With r2SCAN, we obtain for Al1 O6 Sc3 (R-3, rhombohedral) a volume of the unit cell (hexagonal axes) of 658.8 Å³, a number of formula units Z of 6 and a volume per atom of 10.98 Å³.

Calculations on B2 Cu2 S1 Se2 Te1 (C2, monoclinic) with optPBE-vdW yield a volume of the unit cell of 287.1 Å³ and a number of atoms in the cell of 16.

Calculations on Hf1 S2 Sn1 Te2 (P3m1, trigonal) with LDA yield a volume of the unit cell of 152.5 Å³, a number of atoms in the cell of 6 and a volume per atom of 25.42 Å³.

Calculations on UNiGe (Pnma) with r2SCAN yield a volume of the unit cell of 214.9 Å³, a number of atoms in the cell of 12 and a volume per atom of 17.91 Å³.